{"formula": "Y8SnAs3Te4", "sg": "R-3m, rhombohedral", "xc": "r2SCAN+rVV10", "plasma frequency [eV]": 3.68, "rms Fermi velocity [×10⁵ m/s]": 6.33, "resistivity times mean free path [×10⁻¹⁶ Ω m²]": 24.1, "lowest plasma frequency [eV]": 3.13, "highest plasma frequency [eV]": 3.92, "resistivity times mean free path along best axis [×10⁻¹⁶ Ω m²]": 21.5}
{"formula": "Ca9Bi3N2", "sg": "P-3m1", "case": "neutral N vacancy, 28-atom cell", "xc": "r2SCAN", "mean outward shift of the defect site's first shell of neighbours [Å]": 0.108, "largest shift of a host atom [Å]": 0.126}
{"formula": "RbSc2Ti3N6", "sg": "P3m1, trigonal", "xc": "r2SCAN", "elongation of the equilibrium shape": 1, "formation energy of a 5 nm particle [eV per atom]": -1.623}
{"formula": "Ta2Te3(20-1) grown on TiO2(112) [I4_1/amd]", "xc": "r2SCAN+rVV10", "shortest distance across [Å]": 3.17, "interface dipole [eV]": -0.65}
{"formula": "uranium oxyselenide", "sg": "P4/nmm, tetragonal", "xc": "r2SCAN", "electrons per atom (filled shells, U 6d)": 1.6, "band centre from the Fermi level (filled shells, U 6d) [eV]": -4.11, "electrons per atom (filled shells, U 5f)": 2.8, "band centre from the Fermi level (filled shells, U 5f) [eV]": -0.85, "electrons per atom (filled shells, O 2p)": 4.6, "band centre from the Fermi level (filled shells, O 2p) [eV]": -5.15}
{"formula": "3R-silver indium oxide", "case": "Ag 3d5/2 core level", "xc": "HSE06", "binding energy from the valence band top [eV]": 364.77}
{"formula": "Rb2HgMnBr6", "sg": "C2/m, monoclinic", "xc": "r2SCAN+U+rVV10", "calculated band gap [eV]": 1.05}
{"formula": "La3NiSn", "sg": "P63/mmc", "case": "Pb substituting for Sn, 1 in 6", "xc": "PBEsol", "substitution energy [eV]": 0.35}
{"formula": "Al0.4375Ga0.5625As0.5625Sb0.4375/In0.375Al0.125Ga0.5As heterojunction on a (001) InP substrate", "xc": "HSE06 + spin-orbit coupling", "electron barrier from the first layer into the second [eV]": -0.620, "hole barrier from the first layer into the second [eV]": 0.172, "calculated first layer's gap [eV]": 1.291, "calculated second layer's gap [eV]": 0.843}
{"formula": "La3GaO6", "sg": "Cmc2_1, orthorhombic", "case": "T = 600 K", "xc": "r2SCAN", "lattice thermal conductivity within one 100 nm grain (a) [W/(m K)]": 1.4, "lattice thermal conductivity within one 100 nm grain (b) [W/(m K)]": 1.3, "lattice thermal conductivity within one 100 nm grain (c) [W/(m K)]": 1.8}
{"formula": "Mn2CrO5", "sg": "P-1, triclinic", "xc": "r2SCAN", "nearest neighbours (Mn–O) [Å]": 1.82, "nearest neighbours (Cr–O) [Å]": 1.93}
{"formula": "ScFe2Si2", "sg": "I4/mmm, tetragonal", "xc": "r2SCAN", "unscreened plasma energy of free electrons [eV]": 4.16, "least unscreened plasma energy over polarisations [eV]": 3.65, "lowest plasmon [eV]": 18.33, "sunlight absorbed by an opaque piece [%]": 45, "daylight through a 10 nm film [%]": 30, "width of hyperbolic range [eV]": 0.00}